DFT results

CuMnSbS4 in Imma, #74 was studied in r²SCAN, where its average vibrational frequency of the copper atoms equals 118 1/cm, its average vibrational frequency of the manganese atoms equals 165 1/cm, its average vibrational frequency of the antimony atoms equals 126 1/cm and its average vibrational frequency of the sulfur atoms equals 223 1/cm. Within r²SCAN + spin-orbit coupling, electrons in the conduction band of ZnAlAsSe in R3m, #160 is found to have a maximum PF/τ at 300 K of 5.6 ×10¹⁰ W/(m K² s), a maximum PF/τ at 600 K of 19 ×10¹⁰ W/(m K² s) and a maximum PF/τ at 900 K of 42 ×10¹⁰ W/(m K² s). Ba3Mg4Zn4 in Immm, #71 was studied in r²SCAN, where its bulk resistivity times mean free path along the axis where the product is largest equals 24.4 ×10⁻¹⁶ Ω m². Hf2V2SiGe in I4mm, #107 was studied in PET-OMat-S (machine-learned potential), where its elastic stiffness constant C44 equals 99.05 GPa and its Poisson's ratio (Hill) equals 0.290. ScPd2Zn in I4/mmm, #139 was studied in r²SCAN, where its V_zz at the Sc nucleus equals -1.04 ×10²¹ V/m², its η_Q(Sc) equals 0.00, its magnitude of e²qQ/h at the Sc site equals 5.52 MHz, its maximum scandium nuclear quadrupole resonance (NQR) frequency equals 1.18 MHz, its V_zz at the Pd nucleus equals 3.19 ×10²¹ V/m² and its η_Q(Pd) equals 0.00. Within r²SCAN, Zn4In2O7 in P6_3/mmc, #194 is found to have an electron polaron coupling constant α of 1.10, an electron polaron binding energy of 59 meV, a polaron mass for electrons of 0.25 m0, a Fröhlich coupling constant α for holes of 5.24, a polaron binding energy for holes of 295 meV and a mean longitudinal optical phonon energy of 53 meV. Ti replacing Hf in MgHf2Ga9 in P4/mmm, #123 (1 out of 8) was studied in GGA-PBEsol, where its mean density of states in a window of roughly ±0.4 eV centred on E_F equals 0.397 states/eV per atom. Within r²SCAN+rVV10 with HSE06 band edges, an Ag vacancy in SrLaAgSe2S in Cmcm, #63 is found to have a number of unpaired electrons in the +1 charge state of 0.00, a number of unpaired electrons in the 0 charge state of 1 and a number of unpaired electrons in the -1 charge state of 0.00. Within r²SCAN, Lu2Co3Si5 in C2/c is found to have a maximum spin moment within an atomic sphere of 0.56 μ_B. Co3Sn(PO4)4 in Pm, #6 was studied in r²SCAN+U shifted to the HSE06 gap, where its n(0) equals 1.92, its ε_inf equals 3.68, its n(589 nm) equals 2.12, its Δn (long-wavelength limit) equals 0.160, its Δn(589 nm) equals 0.301 and its direct-transition absorption onset at α = 1 × 10⁴ cm⁻¹ equals 1.74 eV. Within r²SCAN, BaIrIn4 in Pmma, #51 is found to have a total magnetic moment per atom of 0.00 μ_B/atom. Within r²SCAN, Cr3S4 in P63/m is found to have a maximum spin moment within an atomic sphere of 2.80 μ_B. Experimentally, Cr3S4 (monoclinic, C2/m) has an ordered moment of 2.3 μB (for Cr, neutron diffraction). Within r²SCAN, Na2BaTi2Si4O14 in Ima2 is found to have a largest electronic linear electro-optic coefficient r^el of 2.33 pm/V. rock-salt CaTe in Fm-3m, #225 was studied in the RPA on formation and cohesion (on r²SCAN's orbitals), where its RPA cohesive energy equals 3.77 eV per atom and its compound formation energy from RPA total energies equals -1.89 eV per atom. Measurements on CaTe (Fm-3m) find a cohesive energy of 662 kJ/mol (heats of formation) and a formation enthalpy of -63 kcal/mol. Within r²SCAN+U+rVV10, RbCu2MnCl8 in P-1, #2 is found to have an electron effective mass along a direction 16° from [1−10] of 2.1 m0, an electron effective mass along a direction 13° from [11−1] of 5.7 m0 and an electron effective mass along a direction 13° from [111] of 26 m0. K3UGe2O8 in P-3m1 was studied in r²SCAN+U, where its magnitude of the U spin magnetic moment with spin-orbit coupling equals 0.83 μ_B. Within r²SCAN, Li3PrP2 in P-3m1, #164 is found to have an average Li Bader charge of 0.86 e, an average Pr Bader charge of 1.72 e and an average P Bader charge of -2.15 e. Mg3Pd2Au2 in C2/m, #12 was studied in r²SCAN, where its ε_2 at 0.5 eV excluding the intraband (Drude) term equals 55, its ε_2 at 0.75 eV excluding the intraband (Drude) term equals 41, its ε_2 at 1 eV excluding the intraband (Drude) term equals 39, its ε_2 at 1.25 eV excluding the intraband (Drude) term equals 19, its ε_2 at 1.5 eV excluding the intraband (Drude) term equals 13 and its ε_2 at 2 eV excluding the intraband (Drude) term equals 9.4. Within r²SCAN, L12 TaCo3 in Pm-3m is found to have an avg. on-site spring constant k of Ta of 201 N/m and an avg. on-site spring constant k of Co of 164 N/m. Within r²SCAN, VPt6Sn in P4/mmm, #123 is found to have a Drude plasma frequency of 2.87 eV, a root-mean-square Fermi velocity of 3.13 ×10⁵ m/s, a bulk resistivity × electron mean free path of 20.9 ×10⁻¹⁶ Ω m², an ω_p,min of 1.93 eV, a maximum plasma energy ħω_p of 3.23 eV and a product of bulk resistivity and mean free path (ρ_0λ) along the optimal axis of 17.1 ×10⁻¹⁶ Ω m². Within GGA-PBEsol, Ni5Si in Cmmm, #65 (remark: without LO-TO splitting) is found to have a highest optical phonon frequency at Γ of 328 1/cm. Hf6MoIn5 in Cmmm, #65 was studied in r²SCAN, where its DOS(E_F) (with SOC) equals 0.61 per eV per atom. BaPd5P3 in Cmcm was studied in r²SCAN, where its ε_2 at 0.5 eV excluding the intraband (Drude) term equals 53, its ε_2 at 0.75 eV excluding the intraband (Drude) term equals 33, its ε_2 at 1 eV excluding the intraband (Drude) term equals 33, its ε_2 at 1.25 eV excluding the intraband (Drude) term equals 29, its ε_2 at 1.5 eV excluding the intraband (Drude) term equals 21 and its ε_2 at 2 eV excluding the intraband (Drude) term equals 17. Mg3Al14O24 in Cm, #8 was studied in r²SCAN, where its low-frequency dielectric constant equals 8.3.